First-principles data

compound	space group	functional	remark	total magnetic moment [μB per formula unit]
HgInAlTe4	I-4	DFT-r2SCAN	-	0.00
Fe8Zn	I4/mmm	DFT-r2SCAN	-	21.03
orthorhombic HgZnGa3As3Se2	Pca21, #29	r2SCAN+rVV10	-	0.00
tetragonal Ba6AuScHf2Ti2O18	I4/mmm, #139	DFT-r2SCAN	-	0.00
monoclinic Nb15MoO40F	C2, #5	DFT-r2SCAN	-	0.00
Fe6GaGe	Fm-3m	DFT-PBEsol	-	13.33
tetragonal intermetallic Pd9CoSn2	P4/mmm, #123	DFT-PBEsol	another spin order may be lower	3.44
Sr2FeCuP2	P-6m2	DFT-r2SCAN	not the ground state	3.13